First-principles data

[r²SCAN+U shifted to the HSE06 gap] copper manganese oxide CuMnO₃ (P1̄): calculated onset above band gap = 0.15 eV, onset of direct absorption at 10 per μm = 2.79 eV, direct absorption at 589 nm = 0.00 per μm, efficiency of an ideal solar cell 0.5 μm thick by direct absorption = 12.2 %
[r²SCAN shifted to the HSE06 gap] potassium silver selenide K₂Ag₄Se₃ (C2/m): calculated onset above band gap = 0.02 eV, onset of direct absorption at 10 per μm = 1.92 eV, direct absorption at 589 nm = 11 per μm, efficiency of an ideal solar cell 0.5 μm thick by direct absorption = 19.3 %